Crystal  Symmetry  Functional  Result
Ti2CGe MAX phase  P63/mmc  DFT-PBE  volume of the conventional unit cell 107.5 Å³; number of formula units Z 2
Mn3CuRbS4  Cmme  DFT-r2SCAN  volume of the conventional unit cell (36 atoms) 888.8 Å³
W3TaCN3  P3m1  DFT-PBE  cell volume 84.28 Å³; number of atoms in the cell 8; volume per atom 10.53 Å³
Zn16Tl15Li16KS32  P1  DFT-r2SCAN  unit cell volume 1659 Å³; number of atoms in the cell 80
PbCdRb2  Cmcm  HSE06+D3  unit cell volume 633.9 Å³; number of atoms in the cell 16
Bi2NaS3F  P2_1/m  DFT-r2SCAN  unit-cell volume 320.9 Å³; number of formula units Z 2; volume per atom 22.92 Å³
Ta3Zr7N5  Amm2  DFT-r2SCAN  unit cell volume (30 atoms) 446.7 Å³
TaN  P6_3/mmc  DFT-r2SCAN  cell volume 42.36 Å³; number of atoms in the cell 4; volume per atom 10.59 Å³